Simulation summary

## GaCr(BO<sub>3</sub>)<sub>2</sub> [R-3], T = 300 K
r2SCAN+U results
grain-interior phonon thermal conductivity parallel to a at 100 nm grain size: 14 W/m-K
intragrain lattice thermal conductivity along b for a grain size of 100 nm: 14 W/m-K
lattice contribution to the thermal conductivity along c within one grain of size 100 nm: 12 W/m-K

## Nb<sub>6</sub>RuIn [Pm-3]
DFT (r2SCAN) results
density of electronic states at ε<sub>F</sub>: 0.72 per eV per atom

## La2Pd2AsPO2 [P4mm], at 300 K
DFT (r2SCAN) results
median group velocity of heat-carrying phonons along the direction of highest thermal conductivity: 1.7 km s⁻¹
κ-weighted median phonon lifetime for transport along the most conductive direction: 6.7 ps

## monoclinic Tl2RhCl2Br4 [C2/m]
N12 results
remark: doubtful: it includes the strain energy of another functional's geometry
formation energy from the elements: -0.60 eV per atom